[GGA-PBE] L12 ScGa₃: conventional cell volume = 70.14 Å³, number of formula units Z = 1
[HISS] HfIrFeB2 (I-4m2): volume of the unit cell = 113.2 Å³, number of atoms in the cell = 10, volume per atom = 11.32 Å³
[r²SCAN] tetragonal Ru2 Ta1 V1 (P4/mmm): volume of the unit cell (Z = 1) = 58.38 Å³
[LDA] tetragonal Ag1 F4 Sb1 (P4/mmm): cell volume = 82.22 Å³, number of atoms in the cell = 6
[HSE] cubic Mo2 Ti1 (Fd3̄m): volume of the unit cell (Z = 8) = 396.6 Å³, volume per atom = 16.53 Å³
[r²SCAN] pyrochlore Ca₂Os₂O₇: unit-cell volume (Z = 8) = 1075 Å³, volume per atom = 12.22 Å³
[r2SCAN+rVV10] ZnSiSe3 (Cm): volume of the conventional unit cell = 234.5 Å³, number of formula units Z = 2
[r²SCAN] LuHfNi4 (F-43m): conventional cell volume (Z = 4) = 332.9 Å³
[r²SCAN] hexagonal Ba2 In1 Rh3 (P6₃/mmc): conventional cell volume = 264.6 Å³, number of atoms in the cell = 12
[GGA-PBEsol] rhombohedral As2 Cd1 K4 (R3̄m): conventional cell volume (hexagonal axes, Z = 3) = 783.6 Å³
[r²SCAN] tetragonal Be1 O4 Si1 Sr1 (I4̄): unit-cell volume = 175.3 Å³, number of formula units Z = 2
[MS2] rock-salt VN (Fm-3m): volume of the conventional unit cell = 69.14 Å³, number of formula units Z = 4
[GGA-PBEsol] orthorhombic Al2 B2 N5 Y1 (Imm2): cell volume V (20 atoms) = 188.3 Å³
[r2SCAN+U] rhombohedral Al1 Cr1 F4 Li6 O4 (R3m): unit cell volume (hexagonal axes, Z = 3) = 392.2 Å³
[HSE] trigonal Br2 Cl1 Tl3 (P3̄m1): unit cell volume = 223.2 Å³, number of atoms in the cell = 6
[r²SCAN] orthorhombic Ba1 Cu1 Mn1 S3 (Cmcm): unit cell volume = 494.4 Å³, number of atoms in the cell = 24
[GGA-PBEsol] Pt2Cu3Ni3 (Fmmm): volume of the unit cell (Z = 4) = 382.7 Å³, volume per atom = 11.96 Å³
[r²SCAN] RbSnCl3 (R3m): volume of the unit cell (hexagonal axes) = 780.0 Å³, number of atoms in the cell = 15
[GGA-PBE] tetragonal H2 O5 P2 Zn1 (I4₁): unit cell volume = 1212 Å³, number of atoms in the cell = 40
[r2SCAN-L] scheelite-type LuVO₄: unit cell volume (24 atoms) = 274.4 Å³
[r2SCAN+rVV10] trigonal Cl2 K1 Mg2 P1 (P3̄m1): cell volume (6 atoms) = 154.0 Å³, volume per atom = 25.66 Å³
[GGA-PBE] monoclinic Ni3 Sb2 Sn2 (C2/m): unit cell volume (14 atoms) = 261.6 Å³, volume per atom = 18.69 Å³
[r²SCAN] rhombohedral Cs1 H1 Pb1 (R3̄m): volume of the conventional unit cell (hexagonal axes) = 640.4 Å³, number of formula units Z = 6, volume per atom = 35.58 Å³
[rev-vdW-DF2] orthorhombic Ca2 O4 Sn1 (Imma): cell volume (Z = 4) = 425.2 Å³, volume per atom = 15.19 Å³